Task: estimate the r2SCAN+U result for Sr2VF6 (space group P21/c).
Answer: formation energy -3.77 eV/atom

Task: estimate the r2SCAN + spin-orbit coupling result for free carriers (electrons) in L12 ScAl3 (remark: The undoped crystal's own electrons and holes change the coefficient by 10 μV/K or more up to 10²⁰ per cm³ at 300 K, up to 10²¹ at 600 K and up to 10²¹ at 900 K, and the second set's often at heavier doping and lower temperature too. Those values, of which some even have their sign reversed, hang on the overlap, and on giving electrons and holes the same relaxation time. r2SCAN can close a real gap. HSE06 gives these bands no gap).
Answer: Seebeck coefficient at 900 K (doping 1e+18 per cm³) 2 μV/K, Seebeck coefficient at 900 K (doping 1e+19 per cm³) 2 μV/K, Seebeck coefficient at 900 K (doping 1e+20 per cm³) 2 μV/K and Seebeck coefficient at 900 K (doping 1e+21 per cm³) 3 μV/K

Task: estimate the r2SCAN result for LaNiRhGaP (space group #129).
Answer: states at the Fermi level per eV per atom of its element (P 3p) 0.52

Task: estimate the r2SCAN+U result for CuSnF6 (space group #15).
Answer: computed band gap 2.95 eV

Q: What does r2SCAN+rVV10 give for Ba2Zn2I (space group #166)?
A: The interband ε2 (3 eV) is 4.5 and the interband ε2 (5 eV) is 4.6.

Q: What does r2SCAN give for SrMg3TiN4 (space group #8)?
A: The isochoric specific heat at 298 K is 0.635 J/(g K).

Q: What does HSE06 give for phosphorus on the carbon site (PC) in 21R-SiC (site 3a at 0 0 0.13)?
A: The transition level above valence band (+1/0) is 2.67 eV and the transition level below conduction band (+1/0) is 0.07 eV.
As measured, SiC (6H, P63mc) has a defect level below the conduction band of 0.135 eV (for P, donor). As measured, SiC (phase not stated) has a defect level below the conduction band of 60 meV (for P, donor, hexagonal site).

Q: What does r2SCAN give for Zr3Pd12In (space group #123)?
A: The bulk modulus is 178 GPa.

Q: What does r2SCAN+rVV10 give for CsUTe2Cl (space group #11)?
A: The mean Bader basin volume (Cs) is 39.5 Å³, the mean Bader basin volume (U) is 22.4 Å³, the mean Bader basin volume (Te) is 48.7 Å³ and the mean Bader basin volume (Cl) is 33.4 Å³.

Q: What does r2SCAN+rVV10 give for GeSb4S7 (space group #11)?
A: The electron mass (along b) is 0.18 m_e, the electron mass (at 4° from a) is 1.1 m_e and the electron mass (at 4° from the normal to the ab plane) is 1.7 m_e.

Q: What does PBEsol give for CsRbNa2BrCl3 (space group Cm) (remark: doubtful)?
A: The hole mass (harmonic mean over directions) is 1.458 m_e.

Q: What does r2SCAN give for Ga3O3(AsO4) (space group #160) (at 300 K)?
A: The lattice thermal conductivity within one 100 nm grain (a) is 3.6 W/(m K), the lattice thermal conductivity within one 100 nm grain (b) is 3.6 W/(m K) and the lattice thermal conductivity within one 100 nm grain (c) is 3.5 W/(m K).

Task: estimate the r2SCAN result for Tl2Fe3S4 (space group #72).
Answer: distance to the next valence band of its spin 0.04 eV

Q: What does r2SCAN give for SrPdCu2Ga4 (space group #166)?
A: The states at the Fermi level per eV per atom of its element (Sr 4d) is 0.36, the states at the Fermi level per eV per atom of its element (Pd 4d) is 0.24, the states at the Fermi level per eV per atom of its element (Cu 3d) is 0.096, the states at the Fermi level per eV per atom of its element (Ga 4s) is 0.044 and the states at the Fermi level per eV per atom of its element (Ga 4p) is 0.35.

Q: What does r2SCAN give for TiVMoRh (space group #216)?
A: The reflectance (450 nm) is 67 %, the reflectance (550 nm) is 66 %, the reflectance (633 nm) is 68 % and the reflectance (650 nm) is 69 %.

Task: estimate the HSE06 result for Cs24Cr7WO28 (space group P1) (remark: the magnetic order is undecided).
Answer: largest atomic moment 1.49 μB, magnetisation 0.02 T and lead of parallel spins over the best other order -28 meV per magnetic atom

Task: estimate the r2SCAN result for Li4PtGeO6 (space group C2).
Answer: energy above hull 0.0 meV/atom, cohesive energy 4.57 eV/atom, density 6.14 g/cm³ and formation energy with spin-orbit coupling -1.833 eV/atom

Q: What does r2SCAN give for CaYPtAu (space group #38)?
A: The states at the Fermi level per eV per atom of its element (Ca 3d) is 0.44, the states at the Fermi level per eV per atom of its element (Y 4d) is 1.04, the states at the Fermi level per eV per atom of its element (Pt 5d) is 0.14 and the states at the Fermi level per eV per atom of its element (Au 5d) is 0.053.

Q: What does r2SCAN give for FeNi7Pd2 (space group #10)?
A: The net magnetic moment is 0.88 μB/atom.

Task: estimate the HSE06 + spin-orbit coupling result for Ca5Ga2Sb6 (space group #55).
Answer: undoped Seebeck coefficient (c, 300 K) -31 μV/K, undoped Seebeck coefficient (c, 600 K) -16 μV/K and undoped Seebeck coefficient (c, 900 K) -2 μV/K

Q: What does r2SCAN+rVV10 give for In(101) on Sn-ended SrSnO3(010) (orthorhombic perovskite structure)?
A: The spacing is 1.89 Å.

Q: What does r2SCAN+rVV10 give for KLiHgSe2 (space group #12)?
A: The computed least direct gap is 1.13 eV and the computed band gap with spin-orbit coupling is 1.06 eV.

Task: estimate the r2SCAN result for Zr4BiSbAs2 (space group P-6m2).
Answer: states at the Fermi level per eV per atom of its element (Zr 4d) 0.50, states at the Fermi level per eV per atom of its element (Bi 6s) 0.006, states at the Fermi level per eV per atom of its element (Bi 6p) 0.043, states at the Fermi level per eV per atom of its element (Sb 5s) 0.004, states at the Fermi level per eV per atom of its element (Sb 5p) 0.037 and states at the Fermi level per eV per atom of its element (As 4s) 0.001

Q: What does r2SCAN give for HoCuW2O8 (space group #13)?
A: The elastic constant (C46) is 13.5 GPa.